Simulation summary

* monoclinic In2Se2S (Cc): PBEsol unit-cell volume (Z = 4) 558.0 Å³